{"formula": "MgBaSbF", "sg": "P4/nmm, #129", "xc": "GGA-PBEsol", "conventional cell volume (Z = 2) [Å³]": 201.5}
{"formula": "C5H13N3O4S", "sg": "P-1, #2", "xc": "r2SCAN+rVV10", "conventional cell volume [Å³]": 457.6, "number of atoms in the cell": 52}
{"formula": "Sc4Ti2MgZnN2", "sg": "I4/mmm", "xc": "r2SCAN+D3(BJ)", "conventional cell volume (20 atoms) [Å³]": 321.3, "volume per atom [Å³]": 16.07}
{"formula": "La2NiO4", "sg": "Cmce", "xc": "r2SCAN+U", "unit cell volume [Å³]": 382.2, "number of formula units Z": 4, "volume per atom [Å³]": 13.65}
{"formula": "Pt2Si", "sg": "I4/mmm", "xc": "PET-OMAD-S (machine-learned potential)", "remark": "doubtful", "unit cell volume (6 atoms) [Å³]": 91.40}
{"formula": "Ru2Ca4O9", "sg": "P2_1/c, #14", "xc": "r2SCAN meta-GGA", "conventional cell volume [Å³]": 733.2, "number of formula units Z": 4}
{"formula": "W3Mn3Pt2", "sg": "P-6m2", "xc": "GGA-PBEsol", "conventional cell volume [Å³]": 109.8, "number of atoms in the cell": 8}
{"formula": "rutile PtO2", "sg": "P4_2/mnm, #136", "xc": "rev-vdW-DF2", "volume of the conventional unit cell [Å³]": 66.78, "number of formula units Z": 2}